Computed values

r²SCAN predicts that lead metastannate (Fd-3m, no. 227) has a Drude plasma frequency of 1.53 eV, an RMS Fermi velocity of 1.78 ×10⁵ m/s and a bulk resistivity × electron mean free path of 65.8 ×10⁻¹⁶ Ω m².